First-principles data

When Ni2Sc2O7 in #227 (calculated at 600 K) is calculated with r2SCAN+U, the ω at 50% κ_ph accumulation (100 nm grains) is 105 cm-1 and the ω at 90% κ_ph accumulation (100 nm grains) is 430 cm-1. We ran r2SCAN+U on KNaMnO2 in #66 (calculated at 300 K) and found that its ω at 50% κ_ph accumulation (100 nm grains) is 84 cm-1 and its ω at 90% κ_ph accumulation (100 nm grains) is 282 cm-1. We ran r2SCAN+rVV10 on NbF4 in #139 (calculated at 300 K) and found that its ω at 50% κ_ph accumulation (100 nm grains) is 103 cm-1 and its ω at 90% κ_ph accumulation (100 nm grains) is 300 cm-1. When SrTb2O4 in Pnma (at 600 K) is calculated with r2SCAN, the ω at 50% κ_ph accumulation (100 nm grains) is 68 cm-1 and the ω at 90% κ_ph accumulation (100 nm grains) is 165 cm-1. We ran r2SCAN+U on FeScIrO6 in #163 (calculated at 300 K) and found that its ω at 50% κ_ph accumulation (100 nm grains) is 81 cm-1 and its ω at 90% κ_ph accumulation (100 nm grains) is 265 cm-1. We ran r2SCAN on Sr2GdBiO6 in #14 (calculated at 600 K) and found that its ω at 50% κ_ph accumulation (100 nm grains) is 58 cm-1 and its ω at 90% κ_ph accumulation (100 nm grains) is 187 cm-1. We ran r2SCAN on CaZrV2O8 in #119 (calculated at 300 K) and found that its ω at 50% κ_ph accumulation (100 nm grains) is 98 cm-1 and its ω at 90% κ_ph accumulation (100 nm grains) is 276 cm-1. When SiPN3 in #4 (calculated at 600 K) is calculated with r2SCAN, the ω at 50% κ_ph accumulation (100 nm grains) is 182 cm-1 and the ω at 90% κ_ph accumulation (100 nm grains) is 406 cm-1. We ran r2SCAN+rVV10 on Cu2InAlTe4 in I-4 (at 300 K) and found that its ω at 50% κ_ph accumulation (100 nm grains) is 43 cm-1 and its ω at 90% κ_ph accumulation (100 nm grains) is 92 cm-1.